Simulation summary

Formula  Space group  Theory  Result
VInCs₂Br₆  Fm3̄m  r2SCAN+U+rVV10  density-of-states mass of conduction electrons 10 m_e; CB effective density of states at room temperature 8.2e+20 per cm³; energy separation to the next conduction band of the same spin 0.98 eV; hole eff. mass 0.43 m_e; valence-band density-of-states effective mass 0.74 m_e; effective density of states for holes at room temperature 1.6e+19 per cm³
Tm₂SmRb₃Te₆  C2/m  r2SCAN+rVV10  density-of-states mass of conduction electrons 1.3 m_e; CB effective density of states at room temperature 3.9e+19 per cm³; E_CB2 − E_CB1 0.22 eV; hole eff. mass 0.52 m_e; valence-band density-of-states effective mass 1.0 m_e; effective density of states for holes at room temperature 2.6e+19 per cm³
RbCsF₃  Cm  r²SCAN  density-of-states mass of conduction electrons 6.5 m_e; CB effective density of states at room temperature 4.2e+20 per cm³; hole eff. mass 31 m_e; valence-band density-of-states effective mass 35 m_e; effective density of states for holes at room temperature 5.2e+21 per cm³; E(VB) − E(VB−1) in the spin channel of the valence-band maximum 0.00 eV
HgPbSrO₂Cl₂  Cm  r²SCAN  density-of-states mass of conduction electrons 0.81 m_e; CB effective density of states at room temperature 1.8e+19 per cm³; E_CB2 − E_CB1 0.84 eV; hole eff. mass 2.2 m_e; valence-band density-of-states effective mass 3.2 m_e; effective density of states for holes at room temperature 1.4e+20 per cm³